Calculated properties

PET-OMat-S (machine-learned potential) run on Pt4Pd4MgCd (C2/m) finished: formation energy = -0.27 eV per atom
r²SCAN run on rhombohedral Y2Ni3Si (R-3m) finished: formation energy = -0.55 eV per atom
DFT-LDA run on PtCoGeSi (P4mm) finished: formation energy = -0.38 eV per atom
GGA-PBEsol run on rhombohedral B2Ga2Al3As7 (R3m) finished: formation energy = -0.11 eV per atom
r²SCAN run on hexagonal Ta3Te4 (P63/m) finished: formation energy = -0.34 eV per atom
r²SCAN run on cubic Co4Mn3Fe (Im-3m) finished: formation energy = -0.18 eV per atom
r²SCAN run on orthorhombic La2Pt3Al5 (Ibam) finished: formation energy = -1.07 eV per atom
r2SCAN+rVV10 run on Zr2SiSe6 (Pm) finished: formation energy = -1.17 eV per atom
r²SCAN run on tetragonal K2IF (P4/nmm) finished: formation energy = -2.31 eV per atom
r²SCAN run on YScPd14 (P4/mmm) finished: formation energy = -0.43 eV per atom
DFT-LDA run on CeNiMg3Al (Cmcm) (remark: doubtful: it includes the strain energy of another functional's geometry) finished: formation energy = -0.08 eV per atom
r²SCAN run on orthorhombic La2Pt5Si (Imm2) finished: formation energy = -1.10 eV per atom
GGA-PBEsol run on rhombohedral CeSmN2 (R-3m) finished: formation energy = -1.58 eV per atom
r2SCAN+rVV10 run on monoclinic double perovskite Sr2DyTaO6 finished: formation energy = -3.54 eV per atom
r²SCAN run on Ba2Zn3In (Fmmm) finished: formation energy = -0.29 eV per atom
PET-OMAD-S (machine-learned potential) run on rhombohedral Ta2W5 (R-3m) finished: formation energy = -0.08 eV per atom
DFT-LDA run on rhombohedral Li2KInCl6 (R-3) (remark: doubtful: it includes the strain energy of another functional's geometry) finished: formation energy = -1.77 eV per atom
r2SCAN+D4 run on rhombohedral Al2SiS2 (R3m) finished: formation energy = -0.81 eV per atom
r²SCAN run on tetragonal MgIr2Ga (P4/mmm) finished: formation energy = -0.50 eV per atom
SevenNet-l3i5 (machine-learned potential) run on cubic NaTlRuF6 (F-43m) finished: formation energy = -2.01 eV per atom
r2SCAN+U+rVV10 run on rhombohedral MnIn2SnI6 (R3) finished: formation energy = -0.55 eV per atom
GGA-PBEsol run on monoclinic Li3CrTi4N8 (C2/m) finished: formation energy = -1.18 eV per atom
r²SCAN run on MgCu5In7 (Imm2) finished: formation energy = 0.01 eV per atom
revTPSS run on Ni3S4 (Fd-3m) finished: formation energy = -0.31 eV per atom [expt.: formation enthalpy -301.2 kJ/mol (298 K)]